Calculations on a (0001)-oriented surface of neptunium tribromide (space group P63/m, hexagonal) (4.4 Å thick) with PBEsol+SOC yield a max. atomic spin moment m_s of 3.631 Bohr magnetons and a largest orbital moment magnitude on any atom of 4.563 Bohr magnetons.